compound	symmetry	functional	remark	result
glassy Si0.82La0.12Al0.06O0.8N0.74	-	r2SCAN+rVV10	a learned potential made the glass	mass density 3.359 g cm⁻³; Young's modulus 143.824 GPa; average number of nearest neighbors per cation 4.396; mean nearest-neighbour bond distance 1.883 Å; formation energy per atom (E_form) -2.098 eV atom⁻¹
CoIn24Si23O72	#149	r2SCAN	-	ρ 4.77 g cm⁻³; E_hull (compound itself excluded from the hull) 99 meV per atom; cohesive energy Ec 5.44 eV atom⁻¹
intermetallic CuBi	#51	optB86b-vdW	-	ρ 10.41 g cm⁻³; Fermi-level density of states 0.34 per eV per atom
Ba2WPN5	Pmc21	r2SCAN	-	ρ 5.66 g cm⁻³; E_hull (compound itself excluded from the hull) 55 meV per atom; cohesive energy Ec 5.33 eV atom⁻¹
intermetallic BaMg2Ag2	#139	r2SCAN	-	ρ 5.021 g cm⁻³; mean nearest-neighbour distance 2.997 Å; a 4.532 Å; c-axis length 12.94 Å; Ag-site bond length averaged over the 5 nearest neighbours 2.884 Å
LiSbS	#129	r2SCAN+rVV10	-	ρ 3.93 g cm⁻³; E_hull (compound itself excluded from the hull) 39 meV per atom; cohesive energy Ec 3.32 eV atom⁻¹; Fermi-level density of states 0.08 per eV per atom
Nd2RhGe3	Pmm2	r2SCAN+rVV10	-	ρ 7.78 g cm⁻³; E_hull (compound itself excluded from the hull) 61 meV per atom; Fermi-level density of states 0.40 per eV per atom
glassy SiO2-CaO (molar ratio 53:47)	-	r2SCAN+rVV10	a learned potential made the glass	mass density 2.79 g cm⁻³
BaTa5Ni3	C2/m	r2SCAN	-	ρ 10.44 g cm⁻³; E_hull (compound itself excluded from the hull) 108 meV per atom; cohesive energy Ec 6.32 eV atom⁻¹; Fermi-level density of states 1.00 per eV per atom
Ge2C	#21	r2SCAN	-	ρ 4.64 g cm⁻³; E_hull (compound itself excluded from the hull) 112 meV per atom; cohesive energy Ec 5.01 eV atom⁻¹; Fermi-level density of states 0.03 per eV per atom
Mg4As2O9	P-3c1	r2SCAN	-	ρ 4.43 g cm⁻³; E_hull (compound itself excluded from the hull) 70 meV per atom; cohesive energy Ec 4.81 eV atom⁻¹
glassy SiO2-P2O5-CaO (molar ratio 78:9.9:12.1)	-	r2SCAN+rVV10	a learned potential made the glass	mass density 2.39 g cm⁻³
Bi4SeS2	#166	r2SCAN+rVV10	-	ρ 7.97 g cm⁻³; E_hull (compound itself excluded from the hull) 42 meV per atom; cohesive energy Ec 3.00 eV atom⁻¹; Fermi-level density of states 0.11 per eV per atom
intermetallic TbTi2Ga4	#139	r2SCAN	-	ρ 7.15 g cm⁻³; E_hull (compound itself excluded from the hull) 26 meV per atom; Fermi-level density of states 0.51 per eV per atom
BaFe2GeSe6	P1	r2SCAN	-	ρ 4.98 g cm⁻³; E_hull (compound itself excluded from the hull) 37 meV per atom; cohesive energy Ec 3.82 eV atom⁻¹
TiRu4Zn2Ge (titanium ruthenium zinc germanide)	#123	r2SCAN	-	ρ 10.02 g cm⁻³; mean nearest-neighbour distance 2.589 Å; a 4.242 Å; c-axis length 6.039 Å; Ti-site bond length averaged over the 14 nearest neighbours 2.793 Å